DFT results

At the PET-MAD-S 1.6 (machine-learned potential) level, HfTiW2Mo2 (Imm2) shows a volume of the conventional unit cell of 210.0 Å³ and a number of formula units Z of 2.
At the DFT-r2SCAN level, Mg2AgAu (P4/mmm) shows a cell volume V (4 atoms) of 70.75 Å³.
According to DFT-r2SCAN, Li₅Ir₂Ga₂ (P-3m1) has a volume of the unit cell (Z = 1) of 124.0 Å³ and a volume per atom of 13.78 Å³.
According to rigid-ion Morse (force field), Sr2ZrTiO6 (Amm2) (remark: doubtful) has a unit cell volume of 266.3 Å³ and a number of atoms in the cell of 20.
According to SevenNet-l3i5 (machine-learned potential), Fe₃CoB₂ (Fmm2) has a unit-cell volume (Z = 4) of 214.9 Å³.
At the SevenNet-0 (machine-learned potential) level, NiAuIn (P3m1) shows a volume of the unit cell of 100.3 Å³ and a number of formula units Z of 2.
According to DFT (LDA), SrZn₂Ge₂ (P-3m1) has a unit cell volume (5 atoms) of 107.1 Å³.
At the r2SCAN+rVV10 level, RbF·H₂O (Imm2) shows a volume of the conventional unit cell of 147.0 Å³ and a number of formula units Z of 2.
According to DFT-HSE06, Zn₂PCl (P2₁2₁2₁) has a unit-cell volume of 385.6 Å³ and a number of formula units Z of 4.
At the GFN1-xTB (tight binding) level, TiMoS₂Se₂ (P3m1) (remark: doubtful: it relaxed to a cell whose proportions differ from the given one's by over 8%) shows a conventional cell volume (6 atoms) of 111.3 Å³ and a volume per atom of 18.56 Å³.
At the DFT-PBEsol level, Zr₃Ta₂ (P3m1) shows a volume of the conventional unit cell of 203.0 Å³ and a number of atoms in the cell of 10.
According to DFT-r2SCAN, MgTaN2 (I41/amd) has a volume of the unit cell (Z = 4) of 162.6 Å³ and a volume per atom of 10.16 Å³.
At the r2SCAN+U level, Eu₂UF₈ (I4/mmm) shows a volume of the conventional unit cell of 374.0 Å³, a number of atoms in the cell of 22 and a volume per atom of 17.00 Å³.
At the DFT-r2SCAN level, BeCd₂ZnS₄ (R3m) shows a volume of the unit cell (hexagonal axes) of 505.4 Å³ and a number of formula units Z of 3.
At the r2SCAN+SOC level, K₂AuBr₃Cl (Amm2) shows a cell volume V (14 atoms) of 461.9 Å³.
At the DFT-PBEsol level, PrAuAl₃ (I4mm) shows a volume of the unit cell of 198.8 Å³, a number of atoms in the cell of 10 and a volume per atom of 19.88 Å³.
According to DFT-PBEsol, L12 Ni₃Sn (Pm-3m) has a conventional cell volume of 49.72 Å³ and a number of atoms in the cell of 4.
At the DFT-r2SCAN level, Ga₄PAs₂Sb (Cm) shows a conventional cell volume of 376.4 Å³ and a number of formula units Z of 2.
According to DFT-r2SCAN, Ca2Cu2Te3 (C2/m) has a unit cell volume (Z = 22) of 4116 Å³ and a volume per atom of 26.73 Å³.
According to rVV10, Zr2SnMoS8 (P2/m) has a volume of the unit cell (Z = 1) of 272.7 Å³.
According to PET-OMAD-S (machine-learned potential), SnPb₃Te₄ (Pm-3m) has a unit-cell volume of 263.0 Å³ and a number of atoms in the cell of 8.
According to r2SCAN+rVV10, Hg₃BeTe₄ (I-42m) has a unit cell volume (Z = 2) of 496.6 Å³ and a volume per atom of 31.04 Å³.
According to DFT-PBE, LiFeC₂O₆ (R32) has a unit cell volume (hexagonal axes, 30 atoms) of 301.9 Å³.
At the DFT-HSE06 level, Ga5Sn (Cmmm) (remark: doubtful: it relaxed to a cell whose proportions differ from the given one's by over 8%) shows a unit-cell volume (12 atoms) of 241.3 Å³ and a volume per atom of 20.11 Å³.